GFN1-xTB (tight binding) run on ordered In0.5Al0.5P (space group P-4m2, No. 115), +1.6% uniaxial strain along [110], other dimensions held finished: energy relative to the unstrained cell = 1.835 meV/atom, uniaxial stress, positive in tension = 1.541 GPa
SCAN run on zinc-blende aluminum monophosphide (space group F-43m, No. 216), -4.5% biaxial strain in the (001) plane, other dimensions held finished: energy relative to the unstrained cell = 57.48 meV/atom, mean in-plane stress, positive in tension = -10.99 GPa
PET-OMat-S (machine-learned potential) run on c-boron nitride, +1% biaxial strain in the (111) plane finished: energy relative to the unstrained cell = 3.577 meV/atom, mean in-plane stress, positive in tension = 9.514 GPa
PET-OMAD-S (machine-learned potential) run on indium metal (space group I4/mmm, No. 139), +1% biaxial strain in the (110) plane (remark: doubtful) finished: energy relative to the unstrained cell = 0.002 meV/atom, mean in-plane stress, positive in tension = 0.132 GPa
optB88-vdW run on GaBP2 (space group P-4m2), -1.5% biaxial strain in the (001) plane finished: energy relative to the unstrained cell = 4.997 meV/atom, mean in-plane stress, positive in tension = -3.392 GPa
GGA-PBE run on ordered Ge0.75Si0.25 (space group P-4m2, No. 115), +3% biaxial strain in the (001) plane finished: energy relative to the unstrained cell = 15.50 meV/atom, mean in-plane stress, positive in tension = 3.417 GPa
PET-OMAD-S (machine-learned potential) run on GaAlP2 (space group P-4m2), +3.6% biaxial strain in the (110) plane, other dimensions held finished: energy relative to the unstrained cell = 27.49 meV/atom, mean in-plane stress, positive in tension = 5.615 GPa
GFN1-xTB (tight binding) run on rock-salt PbSe (space group Fm-3m), -3% uniaxial strain along [001] finished: energy relative to the unstrained cell = 23.13 meV/atom, uniaxial stress, positive in tension = -10.01 GPa
PET-OMat-S (machine-learned potential) run on RhAuPb4 (space group I422), +2% biaxial strain in the (001) plane, other dimensions held finished: energy relative to the unstrained cell = 7.452 meV/atom, mean in-plane stress, positive in tension = 2.240 GPa
GGA-PBE run on hexagonal diamond elemental silicon (space group P6_3/mmc, No. 194), +0.8% uniaxial strain along [11-20] finished: energy relative to the unstrained cell = 0.660 meV/atom, uniaxial stress, positive in tension = 1.294 GPa
r²SCAN run on BaAlGeH (space group P3m1, No. 156), -2% biaxial strain in the (0001) plane finished: energy relative to the unstrained cell = 8.147 meV/atom, mean in-plane stress, positive in tension = -3.020 GPa
PBE+D3 run on B2NP (space group Cm), -1.5% uniaxial strain along [010] finished: energy relative to the unstrained cell = 3.360 meV/atom, uniaxial stress, positive in tension = -7.176 GPa